DFT results

r²SCAN predicts that Y2PSe in I4_1/amd has a theoretical density of 5.11 g cm⁻³, an E_hull (compound itself excluded from the hull) of 18 meV per atom, a cohesive energy (E_coh) of 5.57 eV atom⁻¹ and an electronic DOS g(E_F) of 0.32 per eV per atom. r²SCAN gives Ag2CoFe in P4/nmm a theoretical density of 9.59 g cm⁻³, an E_hull (compound itself excluded from the hull) of 38 meV per atom, a cohesive energy (E_coh) of 3.85 eV atom⁻¹ and an electronic DOS g(E_F) of 0.32 per eV per atom. r²SCAN gives AuSb2As in P4mm a theoretical density of 9.02 g cm⁻³, an E_hull (compound itself excluded from the hull) of 59 meV per atom, a cohesive energy (E_coh) of 2.83 eV atom⁻¹ and an electronic DOS g(E_F) of 0.35 per eV per atom. r²SCAN predicts that Ba2PtSi in P21/m (remark: elastically unstable) has a theoretical density of 6.60 g cm⁻³. r²SCAN gives Ga2Si2O7 in C2/c a theoretical density of 4.20 g cm⁻³, an E_hull (compound itself excluded from the hull) of 27 meV per atom and a cohesive energy (E_coh) of 5.71 eV atom⁻¹. HSE06 gives TaSn2FeO8 in Immm (remark: not the ground state) a theoretical density of 7.190 g cm⁻³, an avg. NN distance r_NN of 1.991 Å, a unit-cell parameter a of 6.614 Å, a b of 6.725 Å, a c of 12.51 Å and an average distance from the Fe site to its 6 nearest neighbors of 2.037 Å. GGA-PBEsol gives Mg2RhSb3O10(OH)2 in P-1 a theoretical density of 4.95 g cm⁻³ and an E_hull (compound itself excluded from the hull) of 82 meV per atom. r²SCAN predicts that ZnSrOTe in P6_3mc has a theoretical density of 5.25 g cm⁻³, an E_hull (compound itself excluded from the hull) of 12 meV per atom and a cohesive energy (E_coh) of 3.92 eV atom⁻¹.